First-principles data

CdZnO2 [P3m1] by DFT (PBE) -> unit cell volume 233.8 Å³, number of formula units Z 4
Ta3NbAsBi3 [Cm] by DFT (PBEsol) -> conventional cell volume 336.5 Å³, number of atoms in the cell 16, volume per atom 21.03 Å³
Ca2Pd4SiGeAs2 [Amm2] by hybrid DFT (HSE06) -> unit cell volume (20 atoms) 368.2 Å³
La2Fe3ZnSb4 [#115] by SOGGA -> unit-cell volume 201.5 Å³, number of formula units Z 1, volume per atom 20.15 Å³
CeMo6Se6S2 [#148] by DFT (PBEsol) -> conventional cell volume (hexagonal axes) 868.0 Å³, number of atoms in the cell 45, volume per atom 19.29 Å³
USnO4 [#141] by SevenNet-l3i5 (machine-learned potential) -> volume of the unit cell (Z = 4) 369.5 Å³, volume per atom 15.40 Å³
Be [#136] by DFT (r2SCAN) -> unit cell volume 32.05 Å³, number of atoms in the cell 4, volume per atom 8.012 Å³
Sc4Hf3O12 [#146] by DFT (PBE) -> unit cell volume (hexagonal axes, Z = 3) 671.5 Å³